{"compound": "rhombohedral BiFeF₆", "space_group": "R3̄", "method": "r²SCAN+U", "mean combined spin moment of each Fe atom and the polarization it induces [μB]": 5}
{"compound": "AgVS2", "space_group": "P-6m2", "method": "r²SCAN", "remark": "With all its spins parallel, the crystal lies 26 meV per spin above this order in r2SCAN, which is far less than in the model. So its spins don't follow the model, and none of these values can be relied on", "mean combined spin moment of each V atom and the polarization it induces [μB]": 0.60}
{"compound": "cubic AuAlCr₄S₈", "space_group": "F4̄3m", "method": "r²SCAN", "mean combined spin moment of each Cr atom and the polarization it induces [μB]": 3}
{"compound": "orthorhombic Ti₂I₅Br", "space_group": "Amm2", "method": "r²SCAN+U+rVV10", "mean combined spin moment of each Ti atom and the polarization it induces [μB]": 1}
{"compound": "trigonal LiBaHgF₆", "space_group": "P312", "method": "r²SCAN", "mean combined spin moment of each Hg atom and the polarization it induces [μB]": 1}
{"compound": "monoclinic NiAu₂GaO₆", "space_group": "C2/c", "method": "r²SCAN+U", "mean combined spin moment of each Ni atom and the polarization it induces [μB]": 1}
{"compound": "cubic NiPdPtGa", "space_group": "F4̄3m", "method": "r²SCAN", "mean combined spin moment of each Ni atom and the polarization it induces [μB]": 0.52}
{"compound": "orthorhombic MnScInTe₃", "space_group": "Cmcm", "method": "r²SCAN", "mean combined spin moment of each Mn atom and the polarization it induces [μB]": 4.83}